DFT results

At the PBE+D3(BJ) level, HfTiS4 (P-3m1) shows a volume of the conventional unit cell of 119.7 Å³ and a number of formula units Z of 1.
At the r2SCAN meta-GGA level, Sr3MgAg2 (P4/mmm) shows a volume of the conventional unit cell of 191.8 Å³ and a number of formula units Z of 1.
According to r2SCAN meta-GGA, InGa2CrS6 (C2/c) has a volume of the conventional unit cell of 813.2 Å³, a number of formula units Z of 4 and a volume per atom of 20.33 Å³.
According to r2SCAN meta-GGA, Ag2ZnCoTeO6 (C2) has a volume of the conventional unit cell of 305.6 Å³, a number of formula units Z of 2 and a volume per atom of 13.89 Å³.
At the r2SCAN meta-GGA level, Al3O3N (R-3m) shows a volume of the conventional unit cell (hexagonal axes, Z = 6) of 381.4 Å³.
At the DFT (PBEsol) level, Be2Ge2P3As (C2) shows a volume of the conventional unit cell (16 atoms) of 285.1 Å³.
At the GFN1-xTB (tight binding) level, W3MoSe7Te (Cm) shows a volume of the conventional unit cell of 456.8 Å³, a number of formula units Z of 2 and a volume per atom of 19.03 Å³.
According to HSE06 hybrid DFT, Lu6O3N2 (C2/m) has a volume of the conventional unit cell (22 atoms) of 317.4 Å³.
At the r²SCAN+U level, SrAcFeTaO6 (Pc) shows a volume of the conventional unit cell (20 atoms) of 266.2 Å³.
According to PBEsol+U, HfZrTi2O8 (C222) has a volume of the conventional unit cell of 308.3 Å³, a number of formula units Z of 2 and a volume per atom of 12.85 Å³.
According to rVV10, C6H6N2O2S (P-1) has a volume of the conventional unit cell of 349.2 Å³, a number of atoms in the cell of 34 and a volume per atom of 10.27 Å³.
At the r2SCAN meta-GGA level, NaSr2SbO (P4/mmm) shows a volume of the conventional unit cell (5 atoms) of 123.7 Å³.
At the DFT (PBEsol) level, NbMoN2 (P3m1) shows a volume of the conventional unit cell (4 atoms) of 49.08 Å³.
At the r2SCAN meta-GGA level, Zr5Co4Cu (P4/mmm) shows a volume of the conventional unit cell (Z = 1) of 160.8 Å³ and a volume per atom of 16.08 Å³.
According to CHGNet 0.3.0 (machine-learned potential), vacancy-ordered double perovskite Rb2PtBr6 has a volume of the conventional unit cell of 1201 Å³ and a number of atoms in the cell of 36.
According to PET-OMAD-S (machine-learned potential), MgAl2Se4 spinel has a volume of the conventional unit cell (56 atoms) of 1235 Å³.
According to DFT (PBE), Cs2PdI2F4 (C2/m) has a volume of the conventional unit cell (Z = 2) of 573.1 Å³.
According to r2SCAN meta-GGA, LiY4Se5 (I4/m) has a volume of the conventional unit cell (20 atoms) of 468.8 Å³.
According to r2SCAN meta-GGA, Co8Ni (I4/mmm) has a volume of the conventional unit cell (Z = 2) of 194.8 Å³ and a volume per atom of 10.82 Å³.
At the r2SCAN meta-GGA level, Ba2HfReN5 (Imma) shows a volume of the conventional unit cell of 607.7 Å³ and a number of formula units Z of 4.
At the r2SCAN meta-GGA level, RhPdAl2 (Fm-3m) shows a volume of the conventional unit cell (16 atoms) of 219.7 Å³.
At the r²SCAN+D3(BJ) level, HfZrTiSe6 (Cm) shows a volume of the conventional unit cell of 435.9 Å³ and a number of atoms in the cell of 18.
According to r2SCAN meta-GGA, SrPbLa8Si6O26 (P3) has a volume of the conventional unit cell (42 atoms) of 594.3 Å³ and a volume per atom of 14.15 Å³.
According to DFT (PBE), Pb2Zr2N3I3 (Pmm2) has a volume of the conventional unit cell of 283.4 Å³, a number of atoms in the cell of 10 and a volume per atom of 28.34 Å³.